{"formula": "ScMgCuAu", "sg": "F-43m", "case": "197Au Mössbauer spectrum", "xc": "r²SCAN", "quadrupole splitting (Au) [mm/s]": 0.00}